DFT results

B19 MoRh (space group Pmma); r2SCAN meta-GGA; formation energy per atom: -0.19 eV/atom
TlGeIBr2 (space group Cm); optB86b-vdW; formation energy per atom: -0.57 eV/atom
Nb6PbSb (niobium lead antimonide) (space group Pm-3); r2SCAN meta-GGA; formation energy per atom: -0.17 eV/atom
Ta2NbRu intermetallic (space group Fm-3m); r2SCAN meta-GGA; formation energy per atom: -0.29 eV/atom
Hf3Zr2Ir13Pd2 intermetallic (space group P4/mmm); r2SCAN meta-GGA; formation energy per atom: -0.82 eV/atom
Fr2CeI4Br2 (space group I4/mmm); r²SCAN+rVV10; formation energy per atom: -1.70 eV/atom
Al5As3GaNP2 (space group Cm); PET-MAD-S 1.6 (machine-learned potential); formation energy per atom: -0.57 eV/atom
BaCN2 (barium cyanamide) (space group R-3m); r²SCAN+rVV10; formation energy per atom: -0.95 eV/atom; vs measured: BaCN2 (phase not stated): formation enthalpy = -63.6 kcal/mol (298 K)
Cl2CuLi4N (space group Immm); HSE06 hybrid DFT; formation energy per atom: -1.12 eV/atom
Rh4Sn7 (space group I4mm); r2SCAN meta-GGA; formation energy per atom: -0.31 eV/atom
LiCoMnF6 (space group P42nm); r²SCAN+U; formation energy per atom: -2.73 eV/atom
monoclinic gallium telluride; r²SCAN+rVV10; formation energy per atom: -0.42 eV/atom; vs measured: formation enthalpy = -78.8 kJ/mol, or -0.40835 eV/atom (298 K, calorimetry)
ScCu4Au intermetallic (space group P63mc); r2SCAN meta-GGA; formation energy per atom: -0.32 eV/atom
Rh3TlPbS2 (space group R-3m); r2SCAN meta-GGA; formation energy per atom: -0.44 eV/atom
LaCoSi3 (space group I4mm); r2SCAN meta-GGA; formation energy per atom: -0.62 eV/atom
IK3N2O4 (space group C2/m); r2SCAN meta-GGA; formation energy per atom: -1.11 eV/atom
WAlN2 (tungsten aluminum nitride) (space group P3m1); SevenNet-0 (machine-learned potential); formation energy per atom: -0.60 eV/atom
Cd8Si25C25 (space group P3m1); GGA-PBEsol; formation energy per atom: -0.20 eV/atom
KFeS2 (potassium dithioferrate) (space group R-3c); r2SCAN meta-GGA; formation energy per atom: -0.95 eV/atom
WMoC (tungsten molybdenum carbide) (space group P3m1); revPBE; formation energy per atom: -0.06 eV/atom
K2UTcO6 (potassium uranium technetium oxide) (space group P4/mmm); r2SCAN meta-GGA; formation energy per atom: -2.44 eV/atom
CN2VZr2 (space group P3m1); GGA-PBEsol; formation energy per atom: -1.36 eV/atom
CeMg5As4 (cerium magnesium arsenide) (space group C2/m); GGA-PBE; formation energy per atom: -0.71 eV/atom
SeTeV (space group P-6m2), ordered P-6m2 structure with 5% unlike-atom pairs; DFT-LDA; formation energy per atom: -0.49 eV/atom